DFT results

formula; symmetry; case; method; remark; result
ZnS; -; interstitial platinum diffusion, zinc-blende, neutral charge state; r²SCAN; this method missed its lab check; migration energy barrier for 3D percolation 1.05 eV
Si; -; germanium–vacancy pair moving on the silicon sublattice, neutral charge state; r²SCAN; this method missed its lab check; migration energy barrier for 3D percolation 0.56 eV
Ta3Ge; P42/n; tantalum diffusion via vacancies, path: the easiest; r2SCAN on a learned potential's paths; -; migration energy barrier 2.26 eV
Al2O3; R-3c; magnesium–vacancy pair moving on the aluminum sublattice, corundum, 4- charge state; HSE; "1 of the search's elastic bands or relaxations gave no result, which could hide a lower path; The guest and the vacancy have formal charges of one sign, so they may repel, and be kept together only by the definition"; "energy barrier for migration within the (0 0 1) plane 2.49 eV; energy of the highest-lying transition state in which the impurity atom moves 2.39 eV"
C; -; interstitial bromine diffusion, diamond-cubic, 1- charge state; RPA+ on HSE06's orbitals; "r2SCAN's barrier changed by +0.36 eV from the smaller supercell to the larger, so it may not be converged in the cell's size; r2SCAN's value in the smaller cell, where this and the later corrections are taken, differs from the larger cell's by 0.38 eV; HSE06's own value at that k-point differs by 0.67 eV from that with the cell's usual sampling, so the defect's levels disperse or its state differs; not checked against measurements"; migration energy barrier for 3D percolation 5.60 eV
SiO2; -; Ag migration by the interstitial mechanism, α-quartz, charge +1; RPA+ on HSE06's orbitals; this method missed its lab check; migration barrier along [0 0 1] 0.07 eV
GaAs; -; interstitial boron diffusion, 1- charge state; RPA+ on HSE06's orbitals; -; migration energy barrier for 3D percolation 0.86 eV
GaN; -; arsenic–vacancy pair moving on the nitrogen sublattice, 1+ charge state; RPA+ on r2SCAN's orbitals; this method missed its lab check; migration energy barrier for 3D percolation 4.48 eV
InZn2TiHf; Amm2; interstitial zinc diffusion, path: the easiest; r2SCAN on a learned potential's paths; -; migration energy barrier 0.02 eV
ZnSe; -; interstitial bromine diffusion, 1+ charge state; HSE; this method missed its lab check; migration energy barrier for 3D percolation 0.68 eV
SnO2; -; interstitial nitrogen diffusion, rutile, 1+ charge state, unpaired electrons: 2; RPA+ on HSE06's orbitals; "If the spin changes on the way, to 0 unpaired electrons, the barrier in r2SCAN could be as low as 1.06 eV; If the spin changes on the way, to 0 unpaired electrons, the barrier in HSE06 could be as low as 1.03 eV; this method missed its lab check"; migration barrier along [1 -1 0] 1.32 eV
ZrO2; -; interstitial vanadium diffusion, monoclinic, 2+ charge state, unpaired electrons: 3; RPA+ on r2SCAN's orbitals; this method missed its lab check; migration barrier along [1 0 1] 2.47 eV